According to HSE, MnHfTiO6 (P42nm) has a sizes of the largest moments within atomic spheres (Mn) of 2.64 μB.

According to r²SCAN, K2MgPb (Cmcm) has a formation energy of -0.24 eV/atom.

At the r2SCAN+rVV10 level, the WSi2(110)–1L GeS interface (remark: the sheet didn't stay whole) shows a unrelaxed work of separation of 1.550 J/m², a spacing of 2.478 Å, a work function of the contact of 4.290 eV and a change of vacuum level on adding the sheet of -0.084 eV.

At the r2SCAN+rVV10 level, RbCuMgS2 (Cmme, orthorhombic) shows a field gradient Vzz (S) of 2.96 ×10²¹ V/m², a field gradient's asymmetry (S) of 0.43, a quadrupole coupling size (S) of 4.97 MHz and a highest NQR line (S) of 2.56 MHz.